r²SCAN run on LaC2 (lanthanum dicarbide) [C2/m] finished: density of states within about 0.2 eV of the Fermi energy = 0.129 states/eV per atom, Hill-averaged shear modulus GH = 37.80 GPa, Young's modulus (Voigt–Reuss–Hill average) = 100.2 GPa, VRH Poisson's ratio = 0.326, longitudinal wave speed cL in a polycrystal = 5.041 km/s, transverse wave speed cT in a polycrystalline solid = 2.564 km/s
HSE run on PdNi [P3m1], (11-20) slab, t_film = 5.3 Å (remark: doubtful: the run may have ended in a false, metastable or unconverged electronic or spin state) finished: density of states within about 0.2 eV of the Fermi energy = 0.234 states/eV per atom, spin polarization near EF = -16.14 %, maximum spin magnetic moment on a single atom = 1.257 μ_B
r²SCAN run on Sr2IrCd [Cm] finished: density of states within about 0.2 eV of the Fermi energy = 0.697 states/eV per atom, Fermi-surface average of vF = 4.204 10⁵ m/s, Hill-averaged shear modulus GH = 7.80 GPa, Young's modulus (Voigt–Reuss–Hill average) = 21.12 GPa, VRH Poisson's ratio = 0.355, longitudinal wave speed cL in a polycrystal = 2.495 km/s
DFT-LDA run on Ti3Ga5 [Pmmm] finished: density of states within about 0.2 eV of the Fermi energy = 0.538 states/eV per atom
GGA-PBEsol run on Sr2AgZn [Amm2], (010) surface, 4.5 Å film finished: density of states within about 0.2 eV of the Fermi energy = 0.713 states/eV per atom
r²SCAN run on Co4CdIn3 [P4/mmm], in the unit cell of Co4ZnIn3 finished: density of states within about 0.2 eV of the Fermi energy = 0.500 states/eV per atom, Hill-averaged shear modulus GH = 85.68 GPa, Young's modulus (Voigt–Reuss–Hill average) = 223.8 GPa, elastic stiffness constant C11 = 258.6 GPa, elastic stiffness constant C12 = 162.5 GPa, elastic stiffness constant C13 = 154.0 GPa
HSE run on ordered Ti2CS0.5Se0.5 [P-6m2] finished: density of states within about 0.2 eV of the Fermi energy = 0.219 states/eV per atom
r2SCAN+SOC run on V3W3N4 [P4mm] finished: density of states within about 0.2 eV of the Fermi energy = 0.436 states/eV per atom